Simulation summary

When NbVB4 [Immm] is calculated with r2SCAN + spin-orbit coupling, the MCA constant is 0.046 MJ/m³ and the anisotropy energy E_ani is 0.015 meV per magnetic atom.
We ran r2SCAN on Ga4 Ir1 Pt3 Sr2 [P-4m2] and found that its 400–700 nm absorption cross section per volume of a sphere in water in the small-particle limit is 23 μm²/μm³ and its 700–1350 nm absorption cross section per volume of a sphere in water in the small-particle limit is 5.0 μm²/μm³.
We ran r2SCAN on Al1 Au3 La2 Zn4 [P-4m2] and found that its 400–700 nm absorption cross section per volume of a sphere in water in the small-particle limit is 24 μm²/μm³ and its 700–1350 nm absorption cross section per volume of a sphere in water in the small-particle limit is 5.0 μm²/μm³.
We ran r2SCAN on Au2 In2 Pd1 [R-3m] (remark: elastically unstable) and found that its crystal density is 13.2 g/cm³.
We ran r2SCAN on S6 Sn2 Ti1 V2 [C2/m] and found that its zz component of the Ti electric-field-gradient tensor in its principal axis system is -1.76 ×10²¹ V/m², its EFG asymmetry parameter η at the Ti site is 0.38, its magnitude of CQ(Ti) is 10.5 MHz, its max. NQR freq. (Ti) is 2.22 MHz, its zz component of the Sn electric-field-gradient tensor in its principal axis system is -24.0 ×10²¹ V/m² and its EFG asymmetry parameter η at the Sn site is 0.20.
We ran r2SCAN on Co2 Sc1 Zr6 [Immm] and found that its 400–700 nm absorption cross section per volume of a sphere in water in the small-particle limit is 13 μm²/μm³ and its 700–1350 nm absorption cross section per volume of a sphere in water in the small-particle limit is 4.3 μm²/μm³.
We ran r2SCAN on stannite Cu2CdSnS4 [I-42m] and found that its mean phonon frequency ⟨ω⟩ for Cu atoms is 108 cm^-1, its mean phonon frequency ⟨ω⟩ for Cd atoms is 97 cm^-1, its mean phonon frequency ⟨ω⟩ for Sn atoms is 141 cm^-1 and its mean phonon frequency ⟨ω⟩ for S atoms is 258 cm^-1.
We ran r2SCAN+rVV10 on Br2 Ce1 Cl6 Tl3 [P2/m] and found that its calculated SOC-corrected minimum direct gap is 0.18 eV.
When Ni2Cu7 [P-31m] is calculated with r2SCAN, the atomic volume is 11.2 Å3/atom.
When C22H18CuEr2N2O18 [P-1] is calculated with r2SCAN+rVV10, the distance between the nearest erbium and oxygen atoms is 2.21 angstrom.
When C4 Er2 Mn1 [P-1] is calculated with r2SCAN, the stiffness coefficient c45 is -2.5 GPa, the stiffness coefficient c46 is 5.7 GPa and the stiffness coefficient c56 is -7.9 GPa.
When Al1 Sb2 Ti6 [P-62m] is calculated with r2SCAN, the Fermi-level DOS including spin-orbit effects is 0.35 per eV per atom.
When F1 Ge3 Ir1 O31 Sn12 [Fmm2] is calculated with HSE06, the E_form is -1.60 eV atom⁻¹.
When In1 La2 Rh1 Zn1 [P21/m] is calculated with r2SCAN, the absorptive part of the interband relative permittivity at 0.5 eV is 64, the absorptive part of the interband relative permittivity at 0.75 eV is 51, the absorptive part of the interband relative permittivity at 1 eV is 38, the absorptive part of the interband relative permittivity at 1.25 eV is 31, the absorptive part of the interband relative permittivity at 1.5 eV is 23 and the absorptive part of the interband relative permittivity at 2 eV is 19.
We ran r2SCAN on the Au1 La1 Zn3(110) surface [Cmcm] (top layer Au, then La) and found that its mean of the two principal surface stresses (tension positive) is 0.3 N/m.
When VW3P8 [Cm] is calculated with r2SCAN, the Fermi-level DOS including spin-orbit effects is 0.26 per eV per atom and the cohesive energy including spin-orbit coupling is 4.99 eV atom⁻¹.